DFT results

With r²SCAN+rVV10, we obtain for europium(III) bromide in Cmcm, orthorhombic an energy barrier for interlayer sliding of 4.74 meV Å⁻² and an energy barrier for interlayer sliding at the more resistant gap if two exist of 4.74 meV Å⁻².